{"compound": "MnAsS", "space_group": "Pmn21", "method": "r2SCAN meta-GGA", "nearest neighbours (As–S) [Å]": 2.30, "nearest neighbours (Mn–S) [Å]": 2.47}
{"compound": "rhombohedral CsNaAl2Cl8", "space_group": "No. 148", "method": "r2SCAN+rVV10", "nearest neighbours (Al–Cl) [Å]": 2.15, "nearest neighbours (Na–Cl) [Å]": 2.79, "nearest neighbours (Cs–Cl) [Å]": 3.65}
{"compound": "orthorhombic silver hexaselenohypodiphosphate", "space_group": "No. 19", "method": "r2SCAN meta-GGA", "nearest neighbours (P–Se) [Å]": 2.18, "nearest neighbours (Ag–Se) [Å]": 2.65}
{"compound": "orthorhombic Mg2CrO2(BO3)", "space_group": "No. 55", "method": "r2SCAN+U", "nearest neighbours (B–O) [Å]": 1.37, "nearest neighbours (Cr–O) [Å]": 1.96, "nearest neighbours (Mg–O) [Å]": 1.96}
{"compound": "Sc5SbSe4", "space_group": "Immm", "method": "r2SCAN meta-GGA", "nearest neighbours (Sc–Se) [Å]": 2.72, "nearest neighbours (Sc–Sb) [Å]": 2.78}
{"compound": "triclinic C10H14B2Cl4N2O4Pt", "space_group": "No. 2", "method": "r2SCAN+rVV10", "nearest neighbours (H–O) [Å]": 0.97, "nearest neighbours (N–H) [Å]": 1.03, "nearest neighbours (H–C) [Å]": 1.08, "nearest neighbours (B–O) [Å]": 1.36, "nearest neighbours (C–C) [Å]": 1.38, "nearest neighbours (H–Cl) [Å]": 2.23}
{"compound": "orthorhombic Na4CaCl6", "space_group": "No. 63", "method": "r2SCAN meta-GGA", "nearest neighbours (Na–Cl) [Å]": 2.73, "nearest neighbours (Ca–Cl) [Å]": 2.74}
{"compound": "TmTaO4", "space_group": "P2/c", "method": "r2SCAN meta-GGA", "nearest neighbours (Ta–O) [Å]": 1.87, "nearest neighbours (Tm–O) [Å]": 2.25}
{"compound": "orthorhombic RaCdF4", "space_group": "No. 36", "method": "r2SCAN meta-GGA", "nearest neighbours (Cd–F) [Å]": 2.18, "nearest neighbours (Ra–F) [Å]": 2.67}
{"compound": "AgSbBr4", "space_group": "C2/c", "method": "r2SCAN+rVV10", "nearest neighbours (Sb–Br) [Å]": 2.60, "nearest neighbours (Ag–Br) [Å]": 2.79}
{"compound": "tetragonal CsAt2F", "space_group": "No. 123", "method": "r2SCAN+rVV10", "nearest neighbours (At–F) [Å]": 2.63, "nearest neighbours (Cs–F) [Å]": 3.10}
{"compound": "monoclinic GaGe3Cl7", "space_group": "No. 12", "method": "r2SCAN+rVV10", "nearest neighbours (Ge–Cl) [Å]": 2.63, "nearest neighbours (Ga–Cl) [Å]": 3.02}
{"compound": "tetragonal Sc5ZnIn4", "space_group": "No. 123", "method": "r2SCAN meta-GGA", "nearest neighbours (Sc–Zn) [Å]": 2.87, "nearest neighbours (Sc–In) [Å]": 3.08}
{"compound": "orthorhombic Zr3Pd4P4", "space_group": "No. 71", "method": "r2SCAN meta-GGA", "nearest neighbours (Pd–P) [Å]": 2.36, "nearest neighbours (Zr–P) [Å]": 2.69}
{"compound": "hexagonal Nb4SnB2As", "space_group": "No. 187", "method": "r2SCAN meta-GGA", "nearest neighbours (Nb–B) [Å]": 2.27, "nearest neighbours (Nb–As) [Å]": 2.64, "nearest neighbours (Nb–Sn) [Å]": 2.96}
{"compound": "monoclinic C5H12ClN3O2", "space_group": "No. 4", "method": "r2SCAN+rVV10", "nearest neighbours (H–N) [Å]": 1.01, "nearest neighbours (C–H) [Å]": 1.09, "nearest neighbours (C–O) [Å]": 1.24, "nearest neighbours (H–Cl) [Å]": 2.11}
{"compound": "orthorhombic Y4CuGe8", "space_group": "No. 25", "method": "r2SCAN meta-GGA", "nearest neighbours (Cu–Ge) [Å]": 2.35, "nearest neighbours (Ge–Ge) [Å]": 2.49, "nearest neighbours (Y–Ge) [Å]": 2.97}
{"compound": "trigonal Cs3SrAs2O6", "space_group": "No. 164", "method": "r2SCAN meta-GGA", "nearest neighbours (As–O) [Å]": 1.73, "nearest neighbours (Sr–O) [Å]": 2.51, "nearest neighbours (Cs–O) [Å]": 3.17}
{"compound": "rhombohedral Zr3VCo8", "space_group": "No. 160", "method": "r2SCAN meta-GGA", "nearest neighbours (Co–Co) [Å]": 2.41, "nearest neighbours (Zr–Co) [Å]": 2.75, "nearest neighbours (V–Co) [Å]": 2.81}
{"compound": "hexagonal Ti6FeGa2", "space_group": "No. 189", "method": "r2SCAN meta-GGA", "nearest neighbours (Ti–Fe) [Å]": 2.40, "nearest neighbours (Ti–Ga) [Å]": 2.73}
{"compound": "Sc5CSe4", "space_group": "I4/m", "method": "r2SCAN meta-GGA", "nearest neighbours (Sc–C) [Å]": 2.26, "nearest neighbours (Sc–Se) [Å]": 2.69}
{"compound": "trigonal BaMgZn2Si2", "space_group": "No. 164", "method": "r2SCAN meta-GGA", "nearest neighbours (Zn–Si) [Å]": 2.47, "nearest neighbours (Mg–Zn) [Å]": 2.85, "nearest neighbours (Ba–Si) [Å]": 3.38}
{"compound": "tetragonal RbBe4P3", "space_group": "No. 123", "method": "r2SCAN meta-GGA", "nearest neighbours (Be–P) [Å]": 2.16, "nearest neighbours (Rb–P) [Å]": 3.48}
{"compound": "orthorhombic TaCoNiPt", "space_group": "No. 47", "method": "r2SCAN meta-GGA", "nearest neighbours (Ni–Pt) [Å]": 2.61, "nearest neighbours (Ta–Co) [Å]": 2.61}